First-principles data

Formula  Space group  Functional  Result
Sc3SiN2  #194  DFT (r2SCAN)  interband ε_2 at 3 eV 6.9; interband ε_2 at 5 eV 7.1
BaAgIn2Pb  #107  DFT (r2SCAN)  interband ε_2 at 3 eV 11; interband ε_2 at 5 eV 3.7
Y2ScMg  #123  DFT (r2SCAN)  interband ε_2 at 3 eV 9.7; interband ε_2 at 5 eV 4.4
Zr4Ir3Pt  #6  DFT (r2SCAN)  interband ε_2 at 3 eV 20; interband ε_2 at 5 eV 14
Ti2AlC  #160  DFT (r2SCAN)  interband ε_2 at 3 eV 15; interband ε_2 at 5 eV 12
BaMg4AgZn2  R-3m  DFT (r2SCAN)  interband ε_2 at 3 eV 7.6; interband ε_2 at 5 eV 1.8
Ir2PtZn4  #65  DFT (r2SCAN)  interband ε_2 at 0.5 eV 60; interband ε_2 at 0.75 eV 38; interband ε_2 at 1 eV 41; interband ε_2 at 1.25 eV 25; interband ε_2 at 1.5 eV 18; interband ε_2 at 2 eV 13
Sc5Ru4Au  #123  DFT (r2SCAN)  interband ε_2 at 0.5 eV 67; interband ε_2 at 0.75 eV 32; interband ε_2 at 1 eV 26; interband ε_2 at 1.25 eV 15; interband ε_2 at 1.5 eV 11; interband ε_2 at 2 eV 11
YCuZn3  #63  DFT (r2SCAN)  interband ε_2 at 3 eV 6.7; interband ε_2 at 5 eV 6.7
MgRuSb  #62  DFT (r2SCAN)  interband ε_2 at 3 eV 13; interband ε_2 at 5 eV 8.1
La2Mg3Ni2Ga  #8  DFT (r2SCAN)  interband ε_2 at 0.5 eV 70; interband ε_2 at 0.75 eV 45; interband ε_2 at 1 eV 32; interband ε_2 at 1.25 eV 23; interband ε_2 at 1.5 eV 26; interband ε_2 at 2 eV 26
cubic niobium monocarbide  -  DFT (r2SCAN)  interband ε_2 at 0.5 eV 19; interband ε_2 at 0.75 eV 27; interband ε_2 at 1 eV 9.7; interband ε_2 at 1.25 eV 7.3; interband ε_2 at 1.5 eV 8.2; interband ε_2 at 2 eV 9.1
HfRhPdAu  #47  DFT (r2SCAN)  interband ε_2 at 0.5 eV 1.1; interband ε_2 at 0.75 eV 2.4; interband ε_2 at 1 eV 9.2; interband ε_2 at 1.25 eV 15; interband ε_2 at 1.5 eV 21; interband ε_2 at 2 eV 36
La6P2TeSe3  #12  r2SCAN+rVV10  interband ε_2 at 0.5 eV 48; interband ε_2 at 0.75 eV 10; interband ε_2 at 1 eV 3.8; interband ε_2 at 1.25 eV 2.0; interband ε_2 at 1.5 eV 1.3; interband ε_2 at 2 eV 1.3
ZnSiP  #12  DFT (r2SCAN)  interband ε_2 at 3 eV 9.5; interband ε_2 at 5 eV 19
Mg3Ni2Si3  Cmcm  DFT (r2SCAN)  interband ε_2 at 0.5 eV 73; interband ε_2 at 0.75 eV 60; interband ε_2 at 1 eV 33; interband ε_2 at 1.25 eV 22; interband ε_2 at 1.5 eV 19; interband ε_2 at 2 eV 17
RhIn6Ge2  P-62m  DFT (r2SCAN)  interband ε_2 at 3 eV 15; interband ε_2 at 5 eV 4.3
δ-Ni2Al3  -  DFT (r2SCAN)  interband ε_2 at 0.5 eV 23; interband ε_2 at 0.75 eV 17; interband ε_2 at 1 eV 9.4; interband ε_2 at 1.25 eV 15; interband ε_2 at 1.5 eV 15; interband ε_2 at 2 eV 14
Pr2MgNi2  #127  DFT (r2SCAN)  interband ε_2 at 3 eV 11; interband ε_2 at 5 eV 4.8
MgFeAs  #129  DFT (r2SCAN)  interband ε_2 at 3 eV 12; interband ε_2 at 5 eV 13
Hf2V3Cr  #166  DFT (r2SCAN)  interband ε_2 at 3 eV 18; interband ε_2 at 5 eV 7.8
CaLaNiO4  #107  r2SCAN+U  interband ε_2 at 0.5 eV 4.8; interband ε_2 at 0.75 eV 4.2; interband ε_2 at 1 eV 4.0; interband ε_2 at 1.25 eV 6.0; interband ε_2 at 1.5 eV 3.3; interband ε_2 at 2 eV 2.5
BaRh5As2  #71  DFT (r2SCAN)  interband ε_2 at 3 eV 13; interband ε_2 at 5 eV 5.3
ordered Zr0.5Ti0.5Fe  #225  DFT (r2SCAN)  interband ε_2 at 0.5 eV 42; interband ε_2 at 0.75 eV 20; interband ε_2 at 1 eV 20; interband ε_2 at 1.25 eV 20; interband ε_2 at 1.5 eV 19; interband ε_2 at 2 eV 19
Rh7Pt3  C2/m  DFT (r2SCAN)  interband ε_2 at 3 eV 14; interband ε_2 at 5 eV 3.9
Mg3AuN  #221  DFT (r2SCAN)  interband ε_2 at 0.5 eV 32; interband ε_2 at 0.75 eV 22; interband ε_2 at 1 eV 20; interband ε_2 at 1.25 eV 30; interband ε_2 at 1.5 eV 20; interband ε_2 at 2 eV 8.2
Sr2Pd12Cu5  R-3m  DFT (r2SCAN)  interband ε_2 at 3 eV 13; interband ε_2 at 5 eV 5.0
La4PNTe2  #10  r2SCAN+rVV10  interband ε_2 at 0.5 eV 20; interband ε_2 at 0.75 eV 8.2; interband ε_2 at 1 eV 9.4; interband ε_2 at 1.25 eV 9.9; interband ε_2 at 1.5 eV 5.5; interband ε_2 at 2 eV 3.2
Ba3PtAg  #65  DFT (r2SCAN)  interband ε_2 at 3 eV 5.4; interband ε_2 at 5 eV 3.6
ScCu5Zn2  #123  DFT (r2SCAN)  interband ε_2 at 0.5 eV 58; interband ε_2 at 0.75 eV 35; interband ε_2 at 1 eV 30; interband ε_2 at 1.25 eV 26; interband ε_2 at 1.5 eV 16; interband ε_2 at 2 eV 8.9
PdCu6Zn2  #71  DFT (r2SCAN)  interband ε_2 at 0.5 eV 77; interband ε_2 at 0.75 eV 36; interband ε_2 at 1 eV 28; interband ε_2 at 1.25 eV 18; interband ε_2 at 1.5 eV 14; interband ε_2 at 2 eV 10
CaMgAg4In2  #166  DFT (r2SCAN)  interband ε_2 at 3 eV 10; interband ε_2 at 5 eV 3.2